DFT results

Calculations on GaCm$_3$Br$_3$ [Pm-3m] with r²SCAN+rVV10 yield a unit cell volume of 203.5 Å³ and a number of atoms in the cell of 7.
With PBEsol, we obtain for FeRhNi$_4$ [Amm2] a unit cell volume of 134.1 Å³, a number of atoms in the cell of 12 and a volume per atom of 11.17 Å³.
With PBEsol, we obtain for zinc-blende CdS a unit cell volume of 198.4 Å³ and a number of atoms in the cell of 8.
With r²SCAN+rVV10, we obtain for AgGa$_2$Br$_8$ [C2/m] a unit cell volume (Z = 2) of 709.5 Å³.
Calculations on NaCa2Pd3H2 [P4/mmm] with r2SCAN yield a unit cell volume of 127.4 Å³ and a number of formula units Z of 1.
Calculations on Rb$_2$ThCl$_4$IBr [Cm] with PET-OMat-S (machine-learned potential) yield a unit cell volume (18 atoms) of 704.9 Å³.
Calculations on Ca$_2$ReOs$_3$ [P6$_3$/mmc] with r2SCAN yield a unit cell volume of 214.3 Å³, a number of atoms in the cell of 12 and a volume per atom of 17.86 Å³.
Calculations on CuAlTe2 [I-42d] with HSE06 yield a unit cell volume of 442.5 Å³ and a number of formula units Z of 4.
Calculations on Rh3Ir2 [P21/m] with r2SCAN yield a unit cell volume (Z = 2) of 139.0 Å³ and a volume per atom of 13.90 Å³.
Calculations on SrCuGe [I41md] with AM05 yield a unit cell volume of 269.0 Å³, a number of formula units Z of 4 and a volume per atom of 22.42 Å³.
Calculations on VW$_3$ [Fm-3m] with PET-OMAD-S (machine-learned potential) yield a unit cell volume of 240.6 Å³ and a number of formula units Z of 4.
Calculations on LaYS$_3$ [P3m1] with PBE yield a unit cell volume (Z = 1) of 126.0 Å³.
With HISS, we obtain for In$_3$Al$_2$P$_3$Sb$_2$ [R3m] a unit cell volume (hexagonal axes) of 797.2 Å³ and a number of formula units Z of 3.
With r2SCAN, we obtain for Zr6GaAl [P-6m2] a unit cell volume of 166.9 Å³ and a number of formula units Z of 1.
With PBE+D3, we obtain for AlAs (remark: doubtful) a unit cell volume (8 atoms) of 184.0 Å³.
Calculations on SiGe$_3$ [C2/m] with GFN1-xTB (tight binding) yield a unit cell volume of 379.6 Å³ and a number of formula units Z of 4.
Calculations on InAl$_4$SbAs$_4$ [Imm2] with r2SCAN yield a unit cell volume of 503.4 Å³ and a number of atoms in the cell of 20.
Calculations on antiperovskite Cr3GaN [Pm-3m] with r2SCAN yield a unit cell volume of 55.01 Å³, a number of formula units Z of 1 and a volume per atom of 11.00 Å³.
With HSE06, we obtain for B2 KF a unit cell volume of 33.56 Å³ and a number of formula units Z of 1.
With r²SCAN+U, we obtain for Ni$_5$O$_6$ [C2/m] a unit cell volume (Z = 2) of 211.4 Å³.
Calculations on orthorhombic PtGe with PBEsol yield a unit cell volume of 129.4 Å³ and a number of atoms in the cell of 8.
With PBEsol, we obtain for Si$_2$CGe [R3m] a unit cell volume (hexagonal axes, 24 atoms) of 357.3 Å³ and a volume per atom of 14.89 Å³.
Calculations on ordered RuGe$_{0.125}$Si$_{0.875}$ [R3] with PBE yield a unit cell volume (hexagonal axes) of 645.3 Å³, a number of atoms in the cell of 48 and a volume per atom of 13.44 Å³.
With PBE, we obtain for GaBiO$_4$ [P3$_1$21] a unit cell volume of 304.8 Å³ and a number of atoms in the cell of 18.
Calculations on Mg$_3$B$_2$N$_4$ [P2$_1$/m] with r2SCAN yield a unit cell volume (Z = 4) of 447.1 Å³.
Calculations on PtCu$_5$ [Cmmm] with MEAM (force field) yield a unit cell volume of 148.8 Å³ and a number of atoms in the cell of 12.
Calculations on YbAuZn [P6$_3$/mmc] with PBE yield a unit cell volume (6 atoms) of 129.0 Å³.
Calculations on Mg$_5$Rh$_6$In [Immm] with r2SCAN yield a unit cell volume of 361.2 Å³ and a number of atoms in the cell of 24.
With rSCAN, we obtain for Hf$_2$TiSnC$_4$ [P3m1] a unit cell volume of 120.5 Å³ and a number of atoms in the cell of 8.
Calculations on CaTiH6 [R-3m] with r²SCAN+D3(BJ) yield a unit cell volume (hexagonal axes) of 224.0 Å³ and a number of formula units Z of 3.
With LDA, we obtain for Ga$_2$CO [P-4m2] a unit cell volume (Z = 1) of 47.74 Å³.
Calculations on MgPd [P4/mmm] with r2SCAN yield a unit cell volume of 31.34 Å³ and a number of formula units Z of 1.